Computed values

Calculations on amorphous 42.6Al$_2$O$_3$-31.3Y$_2$O$_3$-26.1SiO$_2$ (mol%) with r2SCAN with HSE06's shift (remark: a learned potential made the glass) yield a theoretical optical band gap (Tauc) of 5.854 eV and a n at 633 nm of 1.751.
Calculations on amorphous 36.1Bi$_2$O$_3$-42.2BaO-21.8HfO$_2$ (mol%) with r2SCAN with HSE06's shift (remark: a learned potential made the glass) yield a theoretical optical band gap (Tauc) of 3.299 eV and a n at 633 nm of 2.117.
Calculations on amorphous 74.2SiO$_2$-20.8Na$_2$O-5B$_2$O$_3$ (mol%) with r2SCAN with HSE06's shift (remark: a learned potential made the glass) yield a theoretical optical band gap (Tauc) of 5.806 eV and a n at 633 nm of 1.482.
With r2SCAN with HSE06's shift, we obtain for a-Sb$_{52}$S$_{48}$ (remark: a learned potential made the glass; this method failed a lab check: Tauc gap, between like materials) a theoretical optical band gap (Tauc) of 0.938 eV.